DFT results

Task: estimate the r2SCAN result for PrRuO₃ (space group #62).
Answer: effective mass of holes in the a direction 1.7 m_0, hole effective mass along the c axis 2.0 m_0 and hole effective mass along [010] 11 m_0

Q: What does r2SCAN give for Na$_{2}$O$_{6}$OsTl$_{3}$ (space group C2/m, no. 12)?
A: The Os–O nearest-neighbor distance is 1.88 angstrom, the Na–O nearest-neighbor distance is 2.37 angstrom and the Tl–O nearest-neighbor distance is 2.53 angstrom.

Task: estimate the r2SCAN result for Ag$_{3}$Br$_{2}$Cl$_{6}$W (space group C2/m, no. 12).
Answer: MFA critical temperature T$_{c}$ 194 K, paramagnetic Curie temperature θ$_{p}$ 194 K and magnon bandwidth 156 meV

Q: What does r2SCAN, with independent particles give for CrHfSi (space group Pnma, no. 62) (gap: HSE06, wavelength: 193, period: 100, width: 30, height: 150)?
A: The refractive index n of the film at 193 nm is 2.04 and the 193 nm k value of the film is 1.85.

Q: What does r2SCAN + spin-orbit coupling give for holes in Bi$_{2}$O$_{2}$Sr$_{2}$Te$_{3}$ (space group C2/m, no. 12) (remark: The undoped crystal's own electrons and holes change the coefficient by 10 μV/K or more up to 10¹⁹ per cm³ at 900 K, and the second set's often at heavier doping and lower temperature too. Those values hang on the gap, and on giving electrons and holes the same relaxation time. r2SCAN usually makes a gap too narrow. HSE06 gives these bands a gap of 0.84 eV)?
A: The max. power factor/τ (T = 600 K) is 29 ×10¹⁰ W/(m K² s) and the max. power factor/τ (T = 900 K) is 47 ×10¹⁰ W/(m K² s).

Q: What does r2SCAN+U give for BrF$_{2}$V (space group I4$_{1}$/amd, no. 141)?
A: The volume is 20.3 Å3/atom.

Q: What does r2SCAN give for In$_{3}$MoNb$_{12}$ (space group Pmmm, no. 47)?
A: The ε′(633 nm) is -6.5 and the Im(ε) at 633 nm is 28.

Q: What does r2SCAN+D3(BJ)-ATM give for Cd$_{5}$S$_{3}$SeTe (space group R3m, no. 160) (remark: doubtful: the gap is so narrow that the bands may be inverted)?
A: The direction-averaged hole mass m$_{h}$ (harmonic mean) is 0.279 m_0.